r²SCAN with hybrid band edges predicts that the a-Al$_{0.6}$Sr$_{0.4}$O$_{1.3}$–gallium nitride interface (remark: a learned potential made the glass) has a valence-edge offset (barrier for holes) of 0.998 eV.